Simulation summary

[DFT-PBEsol] CuAl2-type diiron boride: ρa(300 K) = 24 μΩ-cm, electrical resistivity along the c axis at room temperature = 10 μΩ-cm [experiment: resistivity 38 μΩ cm (293 K)]
[DFT-r2SCAN] FeGaAl (I4mm, tetragonal): net magnetic moment μ = 0.00 μB/atom
[HSE06 + SOC] In0.1875Al0.625Ga0.1875N/In0.1875Al0.8125N on GaN(0001): theoretical Eg(In0.1875Al0.625Ga0.1875N) = 3.664 eV
[DFT-r2SCAN] K4ZnF6 (R-3c): E above hull = 10 meV/atom, cohesive energy = 3.81 eV atom⁻¹, mass density = 3.08 g/cc
[r²SCAN with HSE06 band edges] β-tellurium trioxide, Sb-on-Te substitution, in equilibrium with the host's decomposition products (remark: further charges may be stable): defect formation energy with EF halfway between the VBM and CBM = 1.47 eV
[r²SCAN + SOC] GaSe (P-6m2), holes: maximum PF/τ at room temperature = 5.2 ×10¹⁰ W/(m K² s), maximum PF/τ at 600 K = 13 ×10¹⁰ W/(m K² s), maximum PF/τ at 900 K = 21 ×10¹⁰ W/(m K² s)
[DFT-r2SCAN] KAgAlF6 (C2, monoclinic): E above hull = 51 meV/atom, cohesive energy = 4.23 eV atom⁻¹, mass density = 3.38 g/cc
[PET-OMat-S+D3(BJ) (machine-learned potential)] Sr2Ca6SiGe3 (Pm): bulk modulus = 37 GPa
[DFT-HSE06] 1T-hafnium disulfide (P-3m1, trigonal), Mo-on-Hf substitution: relaxation energy E_rel (hole capture, initial charge -1) = 0.36 eV, mean phonon energy Eph for capture of a hole by the -1 charge state = 33 meV, lower bound on the HR factor for hole capture at charge -1 = 10.8, emission bandwidth at room temperature for hole capture by a center of charge -1 = 0.34 eV
[r²SCAN+rVV10] CuMg2InS4 (Pmn21, orthorhombic): mass density = 3.39 g/cc, decomposition energy (negative if stable) = 44 meV/atom, cohesive energy = 3.96 eV atom⁻¹
[r²SCAN+U] VWO4 (P-1, triclinic): electron DOS effective mass = 4.2 mₑ, effective density of states in the conduction band at room temperature = 2.2e+20 cm^-3, splitting between the lowest CB and the next like-spin CB = 0.06 eV, hole effective mass mh* = 6.9 mₑ, valence band DOS mass = 6.3 mₑ, valence-band effective DOS at room temperature = 4e+20 cm^-3
[DFT-PBEsol] RbScGeCl6 (P312, trigonal) (remark: doubtful): effective mass of electrons = 7.69 mₑ
[DFT-r2SCAN] EuIr2P2 (P3221, trigonal): mass density = 10.90 g/cc, decomposition energy (negative if stable) = -49 meV/atom, cohesive energy = 5.73 eV atom⁻¹
[DFT-r2SCAN] baddeleyite (zirconia), Ti-Mg pair (Ti_Zr–Mg_Zr): metastable (0/-1) charge transition level above the VBM = 0.76 eV, metastable (-1/-2) charge transition level above the VBM = 0.35 eV
[DFT-r2SCAN] Sr2PtRhN2 (Pmmm, orthorhombic): mean Bader basin volume V_Bader of Sr = 17.5 Å^3, mean Bader basin volume V_Bader of Pt = 26.1 Å^3, mean Bader basin volume V_Bader of Rh = 24.6 Å^3, mean Bader basin volume V_Bader of N = 12.9 Å^3
[r²SCAN + SOC] C8H4ClNO2 (Pna21): valence-band spin splitting = 1 meV, conduction-band spin splitting = 0.00 meV